At the HSE06 level, AmO2 (Fm-3m) (+2.25% biaxial strain in the (001) plane, other dimensions held) shows a largest spin moment on one atom of 4.790 μB, an energy relative to the unstrained cell of -63.04 meV/atom and a mean in-plane stress, positive in tension of 10.43 GPa.
According to r²SCAN, Cu2 Sc1 (I4/mmm, #139) has a field gradient Vzz (Sc) of 0.50 ×10²¹ V/m², a field gradient's asymmetry (Sc) of 0.00, a quadrupole coupling size (Sc) of 2.64 MHz, a highest NQR line (Sc) of 0.567 MHz, a field gradient Vzz (Cu) of -1.06 ×10²¹ V/m² and a field gradient's asymmetry (Cu) of 0.00.
At the r²SCAN+rVV10 with HSE06 band edges level, rhombohedral RbSmO2(10-14) on tetragonal CuGaSe2(110) (remark: 4f levels left out) shows a valence offset (film less substrate) of -1.36 eV and a conduction offset (film less substrate) of 2.16 eV.
According to r²SCAN with spin–orbit coupling, CB electrons in Ag2 S4 Sn1 Sr1 (I222, #23) (remark: The undoped crystal's own electrons and holes change the coefficient by 10 μV/K or more up to 10¹⁸ per cm³ at 900 K, and the second set's often at heavier doping and lower temperature too. Those values hang on the gap, and on giving electrons and holes the same relaxation time. r2SCAN usually makes a gap too narrow. HSE06 gives these bands a gap of 1.11 eV) has a Seebeck coefficient at 300 K (doping 1e+18 per cm³) of -347 μV/K, a Seebeck coefficient at 300 K (doping 1e+19 per cm³) of -164 μV/K and a Seebeck coefficient at 300 K (doping 1e+20 per cm³) of -47 μV/K.
According to vdW-DF3-opt2, a tin atom occupying a scandium lattice site in NaCl-type ScS (1 in 16) (remark: doubtful: it includes the strain energy of another functional's geometry) has a substitution energy of 4.4 eV.
At the vdW-DF-cx level, a free-standing 2D crystal of H6 Na2 O6 Pt1 (P-3, #147) (1 layer) shows a surface electron affinity of 1.9 eV.
At the r²SCAN level, Cd1 Cu3 O12 Ti4 (Im-3, #204) shows a net moment of 0.0 μB per atom.
At the r²SCAN+rVV10 level, Ag2 F8 V1 (C2/m, #12) shows a field gradient Vzz (Ag) of 6.97 ×10²¹ V/m², a field gradient's asymmetry (Ag) of 0.84, a field gradient Vzz (V) of -1.01 ×10²¹ V/m², a field gradient's asymmetry (V) of 0.22, a quadrupole coupling size (V) of 1.28 MHz and a highest NQR line (V) of 0.272 MHz.
According to r²SCAN with spin–orbit coupling, CaSiP2 (C2/c) has a valence spin splitting of 0.00 meV, a valence spin splitting coefficient α of 0.00 eV Å, a conduction spin splitting of 0.00 meV and a conduction spin splitting coefficient α of 0.00 eV Å.
According to r²SCAN, Ag2 Ga3 Y3 (Cmcm, #63) has an electrons per atom (filled shells, Ga 4p) of 2.6 and a band centre from the Fermi level (filled shells, Ga 4p) of -2.03 eV.
At the r²SCAN level, Ca2 Pd2 Y1 (P4/mbm, #127) shows a field gradient Vzz (Ca) of 1.58 ×10²¹ V/m², a field gradient's asymmetry (Ca) of 0.99, a quadrupole coupling size (Ca) of 1.56 MHz, a highest NQR line (Ca) of 0.299 MHz, a field gradient Vzz (Y) of 5.11 ×10²¹ V/m² and a field gradient's asymmetry (Y) of 0.00.
At the r²SCAN level, Ir3 Ru1 Si2 (Pmc2_1, #26) shows a lattice constant a of 3.981 Å, a lattice constant b of 7.556 Å and a lattice constant c of 5.317 Å.
According to r²SCAN, Fe6 In1 N2 Zn1 (R-3m, #166) has a field gradient Vzz (Zn) of 0.09 ×10²¹ V/m², a field gradient's asymmetry (Zn) of 0.00, a quadrupole coupling size (Zn) of 0.278 MHz, a highest NQR line (Zn) of 0.083 MHz, a field gradient Vzz (In) of 1.44 ×10²¹ V/m² and a field gradient's asymmetry (In) of 0.00.
According to r²SCAN, L12 Zr3Al(110) (top layer 2 Zr, then ZrAl) has a work function of 3.4 eV.
At the r²SCAN level, IrAuSb4 (P21/c) shows an interband ε2 (3 eV) of 20 and an interband ε2 (5 eV) of 9.3.
At the r²SCAN level, Er4 F1 Na5 O16 Si4 (I-4, #82) (remark: without LO-TO splitting) shows a top optical phonon of 984 cm⁻¹.